MgIn2(BO3)2 in P-1, at 600 kelvin
functional: r²SCAN
lattice thermal conductivity: 2.1 W/(m K)
isotopically pure lattice thermal conductivity: 2.1 W/(m K)
lattice thermal conductivity in 100 nm grains: 1.9 W/(m K)
lattice thermal diffusivity: 0.70 mm²/s
isochoric heat capacity: 3.01 MJ/(m³ K)
heat capacity weighted anharmonic linewidth percent of frequency: 5.5

calcium hydride bromide in P4/nmm, at 300 kelvin
functional: r2SCAN+rVV10
lattice thermal conductivity (a): 5.4 W/(m K)
lattice thermal conductivity (b): 5.4 W/(m K)
lattice thermal conductivity (c): 1.8 W/(m K)

BaB2Se4 in Cc, at 300 kelvin
functional: r2SCAN+rVV10
lattice thermal conductivity: 0.89 W/(m K)
isotopically pure lattice thermal conductivity: 0.95 W/(m K)
lattice thermal conductivity in 100 nm grains: 0.73 W/(m K)
lattice thermal diffusivity: 0.62 mm²/s
isochoric heat capacity: 1.43 MJ/(m³ K)
heat capacity weighted anharmonic linewidth percent of frequency: 2.7

bismuth scandate in R3c, at 300 kelvin
functional: r²SCAN
lattice thermal conductivity: 3.2 W/(m K)
isotopically pure lattice thermal conductivity: 3.2 W/(m K)
lattice thermal conductivity in 100 nm grains: 2.4 W/(m K)
lattice thermal diffusivity: 1.3 mm²/s
isochoric heat capacity: 2.46 MJ/(m³ K)
heat capacity weighted anharmonic linewidth percent of frequency: 4.5

Y3Cu3Sb4 in I-43d, at 600 kelvin
functional: r²SCAN
lattice thermal conductivity: 1.3 W/(m K)
isotopically pure lattice thermal conductivity: 1.3 W/(m K)
lattice thermal conductivity in 100 nm grains: 1.1 W/(m K)
lattice thermal diffusivity: 0.69 mm²/s
isochoric heat capacity: 1.87 MJ/(m³ K)
heat capacity weighted anharmonic linewidth percent of frequency: 2.4

Sr3Al3NbSi2O14 in P321, at 600 kelvin
functional: r²SCAN
lattice thermal conductivity (a): 1.6 W/(m K)
lattice thermal conductivity (b): 1.6 W/(m K)
lattice thermal conductivity (c): 2.0 W/(m K)

Ba3AlN3 in P63/m, at 600 kelvin
functional: r²SCAN
lattice thermal conductivity: 1.3 W/(m K)
isotopically pure lattice thermal conductivity: 1.3 W/(m K)
lattice thermal conductivity in 100 nm grains: 1.1 W/(m K)
lattice thermal diffusivity: 0.78 mm²/s
isochoric heat capacity: 1.70 MJ/(m³ K)
heat capacity weighted anharmonic linewidth percent of frequency: 7.7

TlTbSe2 in R-3m, at 300 kelvin
functional: r2SCAN+rVV10
lattice thermal conductivity (a): 1.7 W/(m K)
lattice thermal conductivity (b): 1.7 W/(m K)
lattice thermal conductivity (c): 1.3 W/(m K)

NaMnO2 in Pmmn, at 600 K
functional: r2SCAN+U
lattice thermal conductivity (a): 11 W/(m K)
lattice thermal conductivity (b): 3.1 W/(m K)
lattice thermal conductivity (c): 3.0 W/(m K)

B8O in Pm, at 300 kelvin
functional: r²SCAN
lattice thermal conductivity: 110 W/(m K)
isotopically pure lattice thermal conductivity: 120 W/(m K)
lattice thermal conductivity in 100 nm grains: 29 W/(m K)
lattice thermal diffusivity: 48 mm²/s
isochoric heat capacity: 2.34 MJ/(m³ K)
heat capacity weighted anharmonic linewidth percent of frequency: 0.15

Sr6Sb2AsP in P21/c, at 300 kelvin
functional: r2SCAN+rVV10
lattice thermal conductivity: 0.68 W/(m K)
isotopically pure lattice thermal conductivity: 0.68 W/(m K)
lattice thermal conductivity in 100 nm grains: 0.61 W/(m K)
lattice thermal diffusivity: 0.62 mm²/s
isochoric heat capacity: 1.09 MJ/(m³ K)
heat capacity weighted anharmonic linewidth percent of frequency: 3.6

β-PtO2 in Pnnm, at 600 K
functional: r²SCAN
lattice thermal conductivity (a): 40 W/(m K)
lattice thermal conductivity (b): 38 W/(m K)
lattice thermal conductivity (c): 82 W/(m K)